DFT (r2SCAN) run on orthorhombic V₅W₃ (Cmmm) finished: worst-axis ρ0λ = 6.03 ×10⁻¹⁶ Ω m²
DFT (r2SCAN) run on orthorhombic W₃Rh₅ (Amm2) finished: worst-axis ρ0λ = 12.0 ×10⁻¹⁶ Ω m²
DFT (r2SCAN) run on hexagonal VMoIr₆ (P6̄m2) finished: worst-axis ρ0λ = 11.9 ×10⁻¹⁶ Ω m²
DFT (r2SCAN) run on monoclinic TiCu₈Zn₂ (C2/m) finished: worst-axis ρ0λ = 20.5 ×10⁻¹⁶ Ω m²
DFT (r2SCAN) run on tetragonal Sc₂MnPt₃Si₄ (P4̄m2) finished: worst-axis ρ0λ = 36.7 ×10⁻¹⁶ Ω m²
DFT (r2SCAN) run on orthorhombic Cr₅Ir (Cmmm) finished: worst-axis ρ0λ = 20.1 ×10⁻¹⁶ Ω m², transport spin polarization = 61 %
r²SCAN+rVV10 run on monoclinic Ge₃SbSe₆ (P2₁/m) finished: worst-axis ρ0λ = 943 ×10⁻¹⁶ Ω m²
DFT (r2SCAN) run on rhombohedral Hf₂RhAl₃ (R3̄m) finished: worst-axis ρ0λ = 15.6 ×10⁻¹⁶ Ω m²
DFT (r2SCAN) run on tetragonal Sr₂Au₃SnGe₄ (P4̄m2) finished: worst-axis ρ0λ = 49.8 ×10⁻¹⁶ Ω m²
DFT (r2SCAN) run on monoclinic MgNi₃P₂ (C2/m) finished: worst-axis ρ0λ = 28.6 ×10⁻¹⁶ Ω m²
DFT (r2SCAN) run on Hf3Zr3FeSn2 (P-62m) finished: worst-axis ρ0λ = 56.5 ×10⁻¹⁶ Ω m²
DFT (r2SCAN) run on hexagonal Sc₈CoGa₃ (P6₃mc) finished: worst-axis ρ0λ = 256 ×10⁻¹⁶ Ω m²
DFT (r2SCAN) run on orthorhombic Mg₃Zn₂ (Immm) finished: worst-axis ρ0λ = 16.8 ×10⁻¹⁶ Ω m²
DFT (r2SCAN) run on Cr2FeCo9 (P4/mmm) finished: worst-axis ρ0λ = 14.3 ×10⁻¹⁶ Ω m², transport spin polarization = -9 %
DFT (r2SCAN) run on tetragonal La₂Ni₃PtSb₄ (P4̄m2) finished: worst-axis ρ0λ = 32.4 ×10⁻¹⁶ Ω m²
DFT (r2SCAN) run on hexagonal BaZnSn (P6₃/mmc) finished: worst-axis ρ0λ = 201 ×10⁻¹⁶ Ω m²
DFT (r2SCAN) run on trigonal Yb₃H₈ (P3̄1m) finished: worst-axis ρ0λ = 97.9 ×10⁻¹⁶ Ω m², transport spin polarization = 0.0 %
DFT (r2SCAN) run on monoclinic MgCuIn₃ (P2₁/c) finished: worst-axis ρ0λ = 15.5 ×10⁻¹⁶ Ω m²
DFT (r2SCAN) run on ZrAu2 (P6/mmm) finished: worst-axis ρ0λ = 13.2 ×10⁻¹⁶ Ω m²
DFT (r2SCAN) run on hexagonal MgHfZn₄ (P6/mmm) finished: worst-axis ρ0λ = 14.0 ×10⁻¹⁶ Ω m²
DFT (r2SCAN) run on Ca3Au4Ge4 (Immm) finished: worst-axis ρ0λ = 19.4 ×10⁻¹⁶ Ω m²
DFT (r2SCAN) run on tetragonal Zr₂PdH₂ (I4/mmm) finished: worst-axis ρ0λ = 9.61 ×10⁻¹⁶ Ω m²
DFT (r2SCAN) run on monoclinic La₃Ge₂Si₂ (C2/m) finished: worst-axis ρ0λ = 40.2 ×10⁻¹⁶ Ω m²
DFT (r2SCAN) run on orthorhombic La₂Ag₃ (Fdd2) finished: worst-axis ρ0λ = 27.2 ×10⁻¹⁶ Ω m²